Mg₂Ca₇N₆ (space group C2/m)
functional: r²SCAN
44 component of the elastic stiffness tensor in Voigt notation: 54.0 GPa
55 component of the elastic stiffness tensor in Voigt notation: 69.9 GPa
66 component of the elastic stiffness tensor in Voigt notation: 62.9 GPa
15 component of the elastic stiffness tensor in Voigt notation: 11.4 GPa
25 component of the elastic stiffness tensor in Voigt notation: 27.1 GPa
35 component of the elastic stiffness tensor in Voigt notation: -4.0 GPa

silicon dicarbodiimide (space group Pn3̄m), phosphorus at the silicon position (P_Si), reservoirs: phases into which the host would decompose
functional: r2SCAN with HSE06 band edges
remark: The perfect crystal gains by a distortion that a defect or a carrier set off in another calculation, so it is probably unstable at 0 K, and these numbers are for the undistorted form
formation energy at the VBM for charge state +1: -1.35 eV
formation energy at the VBM for charge state 0: 2.44 eV
formation energy at the VBM for charge state -1: 5.55 eV

Zn₂Pt₃Mo (space group P4/mmm)
functional: r²SCAN
G: 92.9 GPa
Young's modulus of elasticity: 244 GPa
Poisson's ratio: 0.32
D_calc: 15.5 g/cm^3
bulk modulus of elasticity: 220 GPa
elastic anisotropy (universal index): 0.59

HgCuSeCl (space group Pbam)
functional: r²SCAN
high-frequency relative permittivity: 7.07
ionic contribution to the dielectric constant: 6.37
RI: 2.66
double refraction: 0.337
normal-incidence reflectance below the band gap: 0.206
optical polarizability: 15.4 Å³ per formula unit

Pd₃RhB₂ (space group Pm)
functional: r²SCAN
n(Rh 4d) per atom summed over filled states: 8.3
mean energy of the filled rhodium 4d states measured from the Fermi level: -2.84 eV
n(Pd 4d) per atom summed over filled states: 9.1
mean energy of the filled palladium 4d states measured from the Fermi level: -3.53 eV
n(B 2p) per atom summed over filled states: 2.3
mean energy of the filled boron 2p states measured from the Fermi level: -4.71 eV

CrN (space group P63/mmc)
functional: r²SCAN
mean Cr on-site force constant: 285 N/m
mean N on-site force constant: 262 N/m

OsCe₂N₃ (space group Immm)
functional: r²SCAN
Fermi-level density of states: 0.59 per eV per atom

Np₂PaNa₃Te₆ (space group C2/m)
functional: r2SCAN+rVV10
n(Te 5s) per atom summed over filled states: 1.7
mean energy of the filled tellurium 5s states measured from the Fermi level: -11.71 eV
n(Te 5p) per atom summed over filled states: 4.6
mean energy of the filled tellurium 5p states measured from the Fermi level: -3.32 eV